r2SCAN predicts that Ba2MgZn3Sn4 (P-4m2) has an average net Bader charge per Ba atom of 1.25 e, an average net Bader charge per Mg atom of 1.48 e, an average net Bader charge per Zn atom of -0.11 e and an average net Bader charge per Sn atom of -0.91 e.

PBEsol predicts that As2 Ba1 Mn1 O1 Ti1 (Pmmm) has a formation energy of -1.32 eV per atom.

LDA gives hcp Co (P6$_3$/mmc) (remark: doubtful: it includes the strain energy of another functional's geometry) a total-energy difference E − E_Pm-3n of -117.6 meV atom⁻¹.

r²SCAN with spin–orbit coupling predicts that electron carriers in BeAlB (beryllium aluminum boride) (F-43m) (remark: The undoped crystal's own electrons and holes change the coefficient by 10 μV/K or more up to 10¹⁹ per cm³ at 300 K, up to 10²⁰ at 600 K and up to 10²⁰ at 900 K, and the second set's often at heavier doping and lower temperature too. Those values, of which some even have their sign reversed, hang on the gap, and on giving electrons and holes the same relaxation time. r2SCAN can close a real gap. HSE06 gives these bands a gap of 0.24 eV) has a maximum PF/τ at 900 K with a Seebeck coefficient of at least 100 μV/K in magnitude of 29 ×10¹⁰ W/(m K² s).

r2SCAN gives Re on SiGe(110) an interfacial energy of 1.07 J/m^2.

r2SCAN gives intermetallic Ca$_3$ScIn$_4$ (P4/mmm) a L* (CIELAB colour) of 81, a color coordinate a* of -1, a yellowness (b*) of 2 and a CIELAB chroma C* of 2.

r²SCAN+U shifted to the HSE06 gap gives Ca$_3$MnO$_4$ (calcium manganese oxide) (C2/m) a direct optical absorption onset E$_{onset}$ at 1 μm⁻¹ of 4.92 eV, a calculated absorption onset relative to the band gap of 0.49 eV, a direct optical absorption onset E$_{onset}$ at 10 μm⁻¹ of 6.00 eV, an α at 589 nm (direct transitions only) of 0.00 per μm and an ideal solar cell efficiency for a 0.5 μm thick absorber with direct absorption only of 0.0 %.

r²SCAN with HSE06 band edges predicts that S on N's site in Rb2Pt(CN)4 (Imma) (site 8g at 0.25 0.53 0.25, in equilibrium with the phases into which the crystal would decompose) has a ΔH$_f$ (E$_F$ = E$_{VBM}$ + E$_g$/2) of 3.25 eV.

PBEsol gives intermetallic Hf$_3$Pd (P4/mmm) an elastic tensor component C$_{13}$ of 119.6 GPa, an elastic tensor component C$_{33}$ of 147.5 GPa, an elastic tensor component C$_{44}$ of 85.60 GPa, a free-carrier plasma energy averaged over all directions of 4.087 eV, an intraband plasma frequency ω$_p$ (E ∥ ab) of 4.200 eV and a bare c-axis plasma frequency ω$_p$,c of 3.851 eV.

r²SCAN shifted to the HSE06 gap predicts that C (Fd-3m) has a direct optical absorption onset E$_{onset}$ at 10 μm⁻¹ of 7.09 eV, an α at 589 nm (direct transitions only) of 0.00 per μm and an ideal solar cell efficiency for a 0.5 μm thick absorber with direct absorption only of 0.0 %.

HSE06 gives Ni3In (P63/mmc) (remark: doubtful) an atomic volume of 13.1 Å³/atom.

r²SCAN+rVV10 gives Y4BiAs2 (Cmcm) an electric field gradient (EFG) V$_{zz}$ at bismuth nuclei of -26.6 ×10²¹ V/m², an EFG asymmetry parameter η at the Bi site of 0.79, a Bi quadrupolar coupling magnitude of 272 MHz, a maximum bismuth nuclear quadrupole resonance (NQR) frequency of 42.9 MHz, an electric field gradient (EFG) V$_{zz}$ at arsenic nuclei of -1.70 ×10²¹ V/m² and an EFG asymmetry parameter η at the As site of 0.21.

r²SCAN+rVV10 predicts that Cs$_2$PbZn$_2$Te$_4$ (cesium lead zinc telluride) (C2/m) has an energy above hull (E$_{hull}$) of 13 meV atom⁻¹, a cohesive energy of 2.83 eV per atom, a ρ$_{calc}$ of 5.72 g/cm3 and a formation enthalpy with spin-orbit coupling of -0.798 eV per atom.

r2SCAN predicts that Ce1 Na9 S12 Si4 (C2) has a Ce 5d PDOS per atom integrated over occupied states of 1.6, a Ce 4f PDOS per atom integrated over occupied states of 1.2, an occupied Ce 4f band center relative to the valence band maximum of -0.22 eV, a Si 3p PDOS per atom integrated over occupied states of 2.3, a S 3p PDOS per atom integrated over occupied states of 4.9 and an occupied S 3p band center relative to the valence band maximum of -2.86 eV.

PBEsol predicts that Sr$_2$Pd$_5$P$_2$ (strontium palladium phosphide) (P4/mmm) has a density of states within about 0.4 eV of the Fermi energy of 0.371 states/eV per atom.

r²SCAN+rVV10 predicts that Ta–Ti–O glass (18.5 at.% Ta, 11.8 at.% Ti and 69.7 at.% O) (remark: a learned potential made the glass; this method failed its lab check; its conductivities tend to be low) has a thermal conductivity at 100 K from Allen-Feldman theory of 0.384 W/mK, a thermal conductivity at 150 K from Allen-Feldman theory of 0.534 W/mK, a thermal conductivity at 200 K from Allen-Feldman theory of 0.643 W/mK, a thermal conductivity at 250 K from Allen-Feldman theory of 0.724 W/mK, a thermal conductivity at 400 K from Allen-Feldman theory of 0.862 W/mK and a thermal conductivity at 500 K from Allen-Feldman theory of 0.908 W/mK.